First-principles data

Q: What does LDA give for Zn6Te5Se (space group C2/m)?
A: The unit cell volume (24 atoms) is 518.9 Å³.

Q: What does PBEsol give for ZrSiC2 (space group R3m)?
A: The unit cell volume (hexagonal axes) is 631.4 Å³ and the number of atoms in the cell is 48.

Q: What does r2SCAN give for ZrLuF7 (space group P21)?
A: The unit cell volume (Z = 2) is 269.6 Å³.

Task: estimate the r2SCANh result for Y2Te4O11 (space group C2/c).
Answer: unit-cell volume 983.3 Å³ and number of formula units Z 4

Q: What does MEAM (force field) give for PtCo (space group P2/m)?
A: The unit cell volume (Z = 3) is 81.21 Å³.

Q: What does PBEsol give for Ru3AgNi2Pt2 (space group P1) (remark: doubtful: it relaxed to a cell whose proportions differ from the given one's by over 8%)?
A: The unit cell volume is 214.7 Å³, the number of atoms in the cell is 16 and the volume per atom is 13.42 Å³.

Q: What does r2SCAN give for ZnSbP (space group R3m)?
A: The volume of the unit cell (hexagonal axes, Z = 3) is 183.6 Å³.

Task: estimate the PBE result for B-α SnCsI3.
Answer: volume of the conventional unit cell 250.5 Å³ and number of formula units Z 1

Task: estimate the PET-MAD (a learned potential that was trained on r2SCAN), at its own relaxed structure and not DFT's result for beta-GaS (space group P63/mmc).
Answer: unit cell volume (Z = 4) 177.4 Å³

Task: estimate the r2SCAN result for A15 Nb3Pt (space group Pm-3n).
Answer: unit cell volume 138.1 Å³, number of formula units Z 2 and volume per atom 17.26 Å³

Task: estimate the r2SCAN result for Ru2NaO4F2 (space group P42/mnm).
Answer: volume of the conventional unit cell (Z = 2) 204.7 Å³

Q: What does PBEsol give for Ru3FeCa2Si2P2 (space group C2)?
A: The cell volume V is 312.2 Å³ and the number of atoms in the cell is 20.

Q: What does PET-OMAD-S (machine-learned potential) give for InGa2PAs2 (space group P3m1)?
A: The unit cell volume is 283.5 Å³ and the number of formula units Z is 2.

Task: estimate the r2SCAN+D3(BJ) result for Zr4S5Te3 (space group P3m1).
Answer: volume of the unit cell 310.0 Å³ and number of atoms in the cell 12

Task: estimate the LDA result for TiZrGe (space group P4/nmm).
Answer: unit cell volume (Z = 2) 102.9 Å³ and volume per atom 17.14 Å³

Q: What does PBEsol give for GaNa2BC2 (space group P-6m2) (remark: doubtful)?
A: The unit cell volume (6 atoms) is 74.69 Å³.

Q: What does r2SCAN give for Al3Be2NiHf3 (space group P-62m)?
A: The conventional cell volume is 135.8 Å³ and the number of atoms in the cell is 9.

Q: What does PET-MAD-S 1.6 (machine-learned potential) give for AlScCdSe2Te2 (space group C2)?
A: The unit cell volume is 438.1 Å³, the number of formula units Z is 2 and the volume per atom is 31.29 Å³.

Q: What does r2SCAN+U give for CoCaF4 (space group C2/c)?
A: The cell volume (Z = 4) is 296.6 Å³ and the volume per atom is 12.36 Å³.

Task: estimate the r2SCAN result for PbSnGe4 (space group Imm2).
Answer: unit cell volume (12 atoms) 330.3 Å³ and volume per atom 27.52 Å³

Task: estimate the HSE06 result for β-OsP4 (space group P-1).
Answer: cell volume (15 atoms) 231.8 Å³

Task: estimate the r2SCAN+D3(BJ)+SOC result for Zn2Cd2SSe3 (space group R3m).
Answer: unit cell volume (hexagonal axes) 586.0 Å³, number of formula units Z 3 and volume per atom 24.42 Å³

Task: estimate the PBEsol result for RuIr3Sc2As4 (space group C222).
Answer: unit cell volume (20 atoms) 333.1 Å³ and volume per atom 16.66 Å³

Task: estimate the SOGGA result for CuPt8 (space group I4/mmm).
Answer: unit-cell volume 260.5 Å³, number of formula units Z 2 and volume per atom 14.47 Å³

Task: estimate the PBEsol+D3(BJ) result for BaSrCu2P2 (space group P-3m1).
Answer: unit cell volume 122.9 Å³ and number of atoms in the cell 6

Q: What does PBE+D3(BJ) give for InGaO3 (space group P63/mmc)?
A: The cell volume is 119.5 Å³ and the number of formula units Z is 2.

Task: estimate the r2SCAN+D4 result for hexagonal GeSb2Te4 (space group R-3m).
Answer: cell volume V (hexagonal axes, 21 atoms) 659.6 Å³

Task: estimate the r2SCAN+rVV10 result for PtLa2O4 (space group I4/mmm).
Answer: volume of the unit cell (14 atoms) 207.1 Å³

Q: What does CHGNet 0.3.0 (machine-learned potential) give for Cu4ScInAl2S4Se4 (space group C2)?
A: The volume of the unit cell is 693.2 Å³, the number of atoms in the cell is 32 and the volume per atom is 21.66 Å³.

Task: estimate the HSE06 result for CdZn3Ge4N8 (space group P1).
Answer: conventional cell volume (16 atoms) 188.9 Å³

Task: estimate the GFN1-xTB (tight binding) result for Ga4NPAs2 (space group I-4).
Answer: cell volume 324.4 Å³ and number of formula units Z 2

Task: estimate the PBE result for Gd3RbS5 (space group Cmcm).
Answer: cell volume V 969.1 Å³ and number of formula units Z 4